Simulation summary

At the r²SCAN level, LaNiPtGa$_2$ (P4/nmm, No. 129) shows a states at Fermi level with spin-orbit coupling of 0.56 per eV per atom.

According to r²SCAN, Sr$_2$Pt$_4$GaSi$_3$ (P-4m2, No. 115) has a states at Fermi level with spin-orbit coupling of 0.52 per eV per atom.

At the r2SCAN+rVV10 level, La$_2$GdSb$_3$ (P-3m1, No. 164) shows a states at Fermi level with spin-orbit coupling of 0.11 per eV per atom.

According to r²SCAN, Na$_6$PtGe$_2$ (R-3m, No. 166) has a states at Fermi level with spin-orbit coupling of 0.20 per eV per atom.

According to r²SCAN, La$_2$IrAg (Pnma, No. 62) has a states at Fermi level with spin-orbit coupling of 0.77 per eV per atom.

At the r2SCAN+rVV10 level, Cs$_3$Ce$_3$SnSe$_8$ (R-3m, No. 166) shows a states at Fermi level with spin-orbit coupling of 0.89 per eV per atom.

According to r²SCAN, La$_2$Pd$_2$Pt$_5$Sb (P4/mbm, No. 127) has a states at Fermi level with spin-orbit coupling of 0.31 per eV per atom.

At the r²SCAN level, V$_6$IrPt (Pm-3, No. 200) shows a states at Fermi level with spin-orbit coupling of 0.95 per eV per atom and a cohesive energy with spin-orbit coupling of 5.45 eV/atom.

At the r²SCAN level, Tl$_2$UOs$_3$O$_{12}$ (R-3m, No. 166) shows a states at Fermi level with spin-orbit coupling of 0.29 per eV per atom.

At the r²SCAN level, Ti$_2$Ni$_2$Au (P4/mbm, No. 127) shows a states at Fermi level with spin-orbit coupling of 0.49 per eV per atom.

At the r²SCAN level, CuPd6Pa (No. 123) shows a states at Fermi level with spin-orbit coupling of 0.27 per eV per atom.

At the r²SCAN level, NiAs-type RhBi shows a states at Fermi level with spin-orbit coupling of 0.63 per eV per atom.